## ZrCo₇ (space group Fm3̄m, No. 225)
PBEsol+DMFT results
largest screened d-shell local moment in the paramagnetic phase: 0.753 Bohr magnetons
largest unscreened (instantaneous) d-shell local moment: 1.666 Bohr magnetons
quasiparticle mass renormalisation: 2.100

## ordered HgBr₀.₅Cl₀.₅ (space group I4mm, No. 107)
r2SCAN+rVV10 results
distance to the convex hull: 3 meV/atom
cohesive energy: 1.68 eV per atom
density: 7.55 g/cc
formation energy with SOC: -0.603 eV per atom

## LaNb₆Sn₆ (space group P6/mmm, No. 191)
r2SCAN results
remark: metallic, and in good metals electrons carry most of the heat
Pugh ratio (K/G): 1.55
longitudinal wave velocity: 5.31 km s⁻¹
speed of sound (transverse waves): 3.13 km s⁻¹
Debye velocity: 3.47 km s⁻¹
θD: 370 K
minimum lattice thermal conductivity: 0.83 W/mK

## LaPS4 (space group I41/acd), F on S's site, site 32g at 0.1 0.11 0.0
r2SCAN+rVV10 with HSE06 band edges results
remark: further charges may be stable
(-1/+1) level relative to the valence band maximum: 1.81 eV
(-1/+1) level's depth below the conduction band minimum: 1.72 eV

## Mg₂ZnSb₂ (space group P3m1, No. 156), (011̄1) surface plane, terminated by Sb over Zn and, on the other side, terminated by Sb over Mg
r2SCAN results
mean specific surface energy: 0.47 J m⁻²
isotropic part of the mean tensile surface stress: 0.0 N/m

## Ba₂GaVO₆ (space group Fm3̄m, No. 225)
PET-MAD-S 1.6 (machine-learned potential) results
polycrystalline shear modulus in the Voigt-Reuss-Hill approximation: 104.1 GPa
Young's modulus (Voigt–Reuss–Hill average): 259.3 GPa
single-crystal elastic constant C11: 264.5 GPa
single-crystal elastic constant C12: 122.0 GPa
single-crystal elastic constant C44: 134.3 GPa
ν_VRH: 0.245

## La₃ZnO (space group Imma, No. 74)
r2SCAN results
spread of the SC gap Δ(k) over the FS (r2SCAN, incl. any SOC correction): 64 %
defect-free London length λL calculated with r2SCAN, including the spin-orbit correction if any: 88 nm
ξ_clean (r²SCAN, incl. spin-orbit coupling correction, if any): 114 nm
λ × mean-squared phonon energy from r2SCAN (SOC correction included, if any): 142 meV²
logarithmic average phonon frequency ω_log in r2SCAN, including any spin-orbit correction: 7.5 meV

## Hf4C3O (space group Cmmm), B substituting for C (site 1 of 2), 1 in 12
v2-sregTM results
density of states N(E) averaged over approximately EF ± 0.4 eV: 0.225 states/eV per atom